DFT results

| Crystal | Symmetry | System | Functional | Remark | Result |
|---|---|---|---|---|---|
| Nd$_{3}$GaO$_{6}$ | Cmc2$_{1}$ | - | a fit to the RPA's screening (on r²SCAN's bands) | - | inverse range of the screening 1.36 Å⁻¹ |
| MgSb | Pbca | - | r²SCAN and r²SCAN+rVV10 | - | electronic permittivity 12.4; ionic permittivity 6.06; refractive index 3.52; birefringence 0.394; reflectance below the gap 0.311; electronic polarisability 10.7 Å³ per formula unit |
| Y3Se4 | Pm-3m | - | r²SCAN+rVV10 | - | volume 26 Å³ per atom |
| Pm-3m Ti3AlN(100) on Pnma Pt2Ge3(100) | - | - | r²SCAN+rVV10 | - | work of separation 3.64 J/m²; shortest distance across 2.40 Å; contact potential -0.80 eV |
| ScNiRhPd | Pmmm | - | r²SCAN | - | mean Bader charge (Sc) 1.59 e; mean Bader charge (Ni) -0.14 e; mean Bader charge (Rh) -0.74 e; mean Bader charge (Pd) -0.71 e |
| TaGe2 | Fddd | - | r²SCAN | without LO-TO splitting | highest zone-center phonon frequency 274 cm⁻¹ |
| MgZn$_{7}$O$_{8}$ | Cm | V$_\text{Zn}^{×}$ center, lattice site 2a (0.58 0 0.67), μ_Zn at the Zn-rich limit | r²SCAN | - | formation energy 6.2 eV |
| MnB$_{4}$O$_{7}$ | Pmn2$_{1}$ | - | r²SCAN+U | - | bulk modulus 126 GPa |
| Sr$_{2}$AgGa$_{2}$ | C2/m | - | r²SCAN | - | elastic constant (C44) 24.6 GPa; elastic constant (C55) 17.5 GPa; elastic constant (C66) 23.1 GPa; elastic constant (C15) -12.0 GPa; elastic constant (C25) -1.3 GPa; elastic constant (C35) -3.6 GPa |
| (010) GdRu$_{2}$B$_{2}$ surface | Fddd | 6.7 Å thin film | GGA-PBEsol | - | net magnetic moment 1.4 μB per atom |
| Sc$_{3}$In$_{3}$TiSe$_{8}$ | R$\bar{3}$m | - | GGA-PBEsol | - | volume 25 Å³ per atom |
| K6MgO4 | P63mc | - | r²SCAN | signs depend on the cell's orientation | Pockels coefficient (r33) 1.68 pm/V; Pockels coefficient (r13) 0.44 pm/V; Pockels coefficient (r51) -0.43 pm/V |